NiSiS3 in C2/m, no. 12, lattice parameters set to PdSiS3 values | rVV10 | calculated lowest direct bandgap: 0.716 eV
TaLuO4 in P2/c, no. 13, uniaxial [010] strain of +1.6% | optB86b-vdW | calculated lowest direct bandgap: 4.501 eV